Simulation summary

Calculations on Ag2InAl in Pmm2 with DFT (r2SCAN) yield a plasma frequency of 7.22 eV, a Fermi velocity vF (rms) of 11.8 ×10⁵ m/s, a ρλ of 11.8 ×10⁻¹⁶ Ω m², a ħω_p,min of 6.28 eV, a maximum plasma frequency of 7.67 eV and a figure of merit ρλ along the optimal transport axis of 10.6 ×10⁻¹⁶ Ω m².
With DFT (r2SCAN), we obtain for Y2Pd6Si in Fm-3m, cubic a plasma frequency of 2.76 eV, a Fermi velocity vF (rms) of 3.55 ×10⁵ m/s and a ρλ of 30.0 ×10⁻¹⁶ Ω m².
Calculations on Ca2SnGe in Amm2, orthorhombic with DFT (r2SCAN) yield a plasma frequency of 2.88 eV, a Fermi velocity vF (rms) of 4.84 ×10⁵ m/s, a ρλ of 31.1 ×10⁻¹⁶ Ω m², a ħω_p,min of 2.23 eV, a maximum plasma frequency of 3.16 eV and a figure of merit ρλ along the optimal transport axis of 24.8 ×10⁻¹⁶ Ω m².
Calculations on Sr3Rh7P2 in R-3m, rhombohedral with DFT (r2SCAN) yield a plasma frequency of 3.37 eV, a Fermi velocity vF (rms) of 3.52 ×10⁵ m/s, a ρλ of 16.2 ×10⁻¹⁶ Ω m², a ħω_p,min of 2.92 eV, a maximum plasma frequency of 4.12 eV and a figure of merit ρλ along the optimal transport axis of 11.4 ×10⁻¹⁶ Ω m².
Calculations on Ta2Cr4Zn3C3 in C2/c, monoclinic with DFT (r2SCAN) yield a plasma frequency of 1.09 eV, a Fermi velocity vF (rms) of 1.67 ×10⁵ m/s, a ρλ of 75.3 ×10⁻¹⁶ Ω m², a ħω_p,min of 0.86 eV, a maximum plasma frequency of 1.28 eV and a figure of merit ρλ along the optimal transport axis of 62.4 ×10⁻¹⁶ Ω m².
With DFT (r2SCAN), we obtain for Ba3Au4 in Immm, orthorhombic a plasma frequency of 3.35 eV, a Fermi velocity vF (rms) of 4.50 ×10⁵ m/s, a ρλ of 22.7 ×10⁻¹⁶ Ω m², a ħω_p,min of 3.12 eV, a maximum plasma frequency of 3.72 eV and a figure of merit ρλ along the optimal transport axis of 19.4 ×10⁻¹⁶ Ω m².
Calculations on CsCl-type LiHg in Pm-3m, cubic with DFT (r2SCAN) yield a plasma frequency of 8.41 eV, a Fermi velocity vF (rms) of 12.9 ×10⁵ m/s and a ρλ of 9.13 ×10⁻¹⁶ Ω m².
Calculations on TaCo in R-3m with DFT (r2SCAN) yield a plasma frequency of 1.77 eV, a Fermi velocity vF (rms) of 1.40 ×10⁵ m/s, a ħω_p,min of 1.16 eV and a maximum plasma frequency of 2.00 eV.
Calculations on Ac3Cu2CmO8 in P4mm, tetragonal with r2SCAN+U yield a plasma frequency of 0.85 eV, a Fermi velocity vF (rms) of 1.37 ×10⁵ m/s, a ρλ of 134 ×10⁻¹⁶ Ω m², a ħω_p,min of 0.02 eV, a maximum plasma frequency of 1.04 eV and a figure of merit ρλ along the optimal transport axis of 89.5 ×10⁻¹⁶ Ω m².
Calculations on Y2TiTaSi2 in P-4m2, tetragonal with DFT (r2SCAN) yield a plasma frequency of 2.62 eV, a Fermi velocity vF (rms) of 3.20 ×10⁵ m/s, a ρλ of 23.7 ×10⁻¹⁶ Ω m², a ħω_p,min of 0.44 eV, a maximum plasma frequency of 3.20 eV and a figure of merit ρλ along the optimal transport axis of 16.0 ×10⁻¹⁶ Ω m².
Calculations on Ni5CuGe2 in Pbam, orthorhombic with DFT (r2SCAN) yield a plasma frequency of 3.47 eV, a Fermi velocity vF (rms) of 3.57 ×10⁵ m/s, a ρλ of 15.9 ×10⁻¹⁶ Ω m², a ħω_p,min of 3.21 eV, a maximum plasma frequency of 3.80 eV and a figure of merit ρλ along the optimal transport axis of 13.0 ×10⁻¹⁶ Ω m².
Calculations on V3CrRu4 in Pmmm, orthorhombic with DFT (r2SCAN) yield a plasma frequency of 4.44 eV, a Fermi velocity vF (rms) of 3.45 ×10⁵ m/s, a ρλ of 9.74 ×10⁻¹⁶ Ω m², a ħω_p,min of 4.16 eV, a maximum plasma frequency of 4.69 eV and a figure of merit ρλ along the optimal transport axis of 8.62 ×10⁻¹⁶ Ω m².